DFT results

SnRu₂Y₃ (P4/mmm) by DFT-r2SCAN -> real permittivity ε′ at 633 nm -2.0, imaginary dielectric function ε2(633 nm) 16